DFT results

Crystal & Space group & Method & Result \\
\hline
F$_{6}$LiMoTl$_{2}$ & Fm$\bar{3}$m, #225 & r2SCAN+U shifted to the HSE06 gap & lowest photon energy with direct absorption coefficient α$_{dir}$ ≥ 10 μm⁻¹ 4.90 eV; 589 nm absorption coefficient due to k-conserving transitions 0.00 per μm; photovoltaic efficiency limit of a 0.5 μm film from direct optical transitions 0.0 % \\
RbAlO2 & Fd-3m & r2SCAN shifted to the HSE06 gap & lowest photon energy with direct absorption coefficient α$_{dir}$ ≥ 10 μm⁻¹ 7.30 eV; 589 nm absorption coefficient due to k-conserving transitions 0.00 per μm; photovoltaic efficiency limit of a 0.5 μm film from direct optical transitions 0.0 % \\
O$_{3}$RaZr & Pm$\bar{3}$m, #221 & r2SCAN shifted to the HSE06 gap & lowest photon energy with direct absorption coefficient α$_{dir}$ ≥ 10 μm⁻¹ 5.36 eV; 589 nm absorption coefficient due to k-conserving transitions 0.00 per μm; photovoltaic efficiency limit of a 0.5 μm film from direct optical transitions 0.0 % \\
ClCuSe & Cmce, #64 & r2SCAN+rVV10 shifted to the HSE06 gap & lowest photon energy with direct absorption coefficient α$_{dir}$ ≥ 10 μm⁻¹ 1.16 eV; photovoltaic efficiency limit of a 0.5 μm film from direct optical transitions 30.3 % \\
Br$_{6}$Cs$_{2}$Th & Fm$\bar{3}$m, #225 & r2SCAN+rVV10 shifted to the HSE06 gap & lowest photon energy with direct absorption coefficient α$_{dir}$ ≥ 10 μm⁻¹ 5.55 eV; 589 nm absorption coefficient due to k-conserving transitions 0.00 per μm; photovoltaic efficiency limit of a 0.5 μm film from direct optical transitions 0.0 % \\
HfO$_{6}$RaSnSr & F$\bar{4}$3m, #216 & r2SCAN shifted to the HSE06 gap & lowest photon energy with direct absorption coefficient α$_{dir}$ ≥ 10 μm⁻¹ 6.67 eV; 589 nm absorption coefficient due to k-conserving transitions 0.00 per μm; photovoltaic efficiency limit of a 0.5 μm film from direct optical transitions 0.0 % \\
F$_{6}$RhSb & Fm$\bar{3}$m, #225 & r2SCAN shifted to the HSE06 gap & lowest photon energy with direct absorption coefficient α$_{dir}$ ≥ 10 μm⁻¹ 3.05 eV; 589 nm absorption coefficient due to k-conserving transitions 0.00 per μm; photovoltaic efficiency limit of a 0.5 μm film from direct optical transitions 4.8 % \\